DFT results

LuPd2Si2 (I4/mmm) by PET-OMAD-S (machine-learned potential) → lowest ω_opt(Γ) (< 0 if imaginary) 93.02 1/cm, average linear CTE at room temperature 13.27 ppm/K, average Grüneisen parameter at room temperature 2.243, constant-pressure heat capacity at room temperature 117.35 J/(mol K), entropy at 298.15 K 168.45 J/(mol K)